Q: What does HSE06 give for La6MnZnN2 (I4/mmm) (remark: another spin order may be lower)?
A: The total magnetic moment per formula unit is 2.12 μB.

Q: What does r²SCAN+rVV10 give for AlCdSbSe (No. 160)?
A: The magnetic moment is 0.00 μB/formula unit.

Task: estimate the r²SCAN+U+rVV10 result for WH₂Br₆ (No. 15).
Answer: net moment per formula unit 0.00 μB

Q: What does r2SCAN give for Al₂V₂SrO₇ (No. 1) (remark: another spin order may be lower)?
A: The M_tot is 4.00 μB per formula unit.

Task: estimate the r²SCAN+rVV10 result for Tl₂C₁₅F₂ (No. 150).
Answer: magnetic moment 0.00 μB per formula unit

Q: What does LDA give for MnRb₂I₄ (No. 139)?
A: The net moment per formula unit is 0.00 μB.

Task: estimate the rev-vdW-DF2 result for Cu3Au-type Rh₃Hf.
Answer: net moment per formula unit 0.00 μB

Task: estimate the r2SCAN result for L11 CuPt.
Answer: net moment 0.00 μB/formula unit

Q: What does r2SCAN give for sodium rhenate(VII) (No. 216)?
A: The total magnetic moment is 0.00 μB/formula unit.

Task: estimate the r2SCAN result for Eu3V2O7 (I4/mmm) (remark: the magnetic order is undecided).
Answer: M_tot 6.77 μB per formula unit

Q: What does r²SCAN+rVV10 give for Ag3Sn2Ge3P6 (I-43m)?
A: The total magnetic moment is 0.00 μB per formula unit.

Task: estimate the r²SCAN+rVV10 result for InSnSiN3 (Pna21).
Answer: total spin moment 0.00 μB per formula unit

Task: estimate the r²SCAN+D4 result for IrO2F3 (C2/m).
Answer: total magnetic moment per formula unit 0.00 μB

Task: estimate the r2SCAN result for HfMgCu₂O₄ (No. 10).
Answer: total spin moment 0.00 μB per formula unit

Task: estimate the r2SCAN result for Pt3Sc2Te3 (Imm2).
Answer: total magnetic moment 0.00 μB per formula unit

Q: What does PBE give for Ni₄Pt (No. 166) (remark: another spin order may be lower)?
A: The magnetic moment per formula unit is 3.01 μB.

Task: estimate the r2SCAN result for K2OsO4 (C2/m).
Answer: net moment per formula unit 0.00 μB

Task: estimate the HSE06 result for LiLa2FeO6 (R-3) (remark: other calculations of this phase find no net moment).
Answer: magnetic moment 3.0 μB per formula unit

Q: What does PBEsol give for nickel orthogermanate (No. 227) (remark: other calculations of this phase find no net moment)?
A: The net magnetic moment is 4.00 μB/formula unit.

Q: What does rMS-RPBEl give for Cu₃Cr (No. 221) (remark: not the ground state)?
A: The total magnetic moment per formula unit is 4.36 μB.

Task: estimate the r²SCANh result for Ca₂GeSiN₄ (No. 82).
Answer: net moment per formula unit 0.00 μB

Q: What does r2SCAN give for Cs2AlTe3O12 (R-3m)?
A: The total magnetic moment per formula unit is 1.00 μB.

Task: estimate the r2SCAN result for Mo₂ThInN₅ (No. 6).
Answer: M_tot 0.00 μB per formula unit

Q: What does HSE03 give for Fe₂CaSi₄O₁₂ (No. 5) (remark: not the ground state)?
A: The total magnetic moment is 10.00 μB per formula unit.

Task: estimate the r²SCAN+D3(BJ) result for IrCs₂OCl₅ (No. 63) (remark: other calculations of this phase find no net moment).
Answer: magnetic moment per formula unit 2.00 μB

Q: What does optB86b-vdW give for cesium hexabromoselenate(IV) (No. 164)?
A: The total magnetic moment per formula unit is 0.00 μB.

Q: What does r2SCAN give for Mg2Ag6Sb (P42/mnm)?
A: The net moment per formula unit is 0.00 μB.

Task: estimate the r2SCAN result for AgNi4F12 (Pnnn) (remark: the magnetic order is undecided).
Answer: magnetic moment 1.00 μB per formula unit

Task: estimate the HISS result for Gd₄RbCs₃Se₈ (No. 166) (remark: another spin order may be lower).
Answer: net magnetic moment 28.0 μB/formula unit

Q: What does r²SCAN+U give for NiBaO₂ (No. 63)?
A: The magnetic moment is 0.00 μB per formula unit.

Q: What does r²SCAN+rVV10 give for CdSmRaPSe₂ (No. 62) (remark: 4f moments left out)?
A: The total spin moment is 0.00 μB/formula unit.

Task: estimate the r2SCAN result for SnMnTeO₆ (No. 150) (remark: the magnetic order is undecided).
Answer: magnetic moment per formula unit 0.00 μB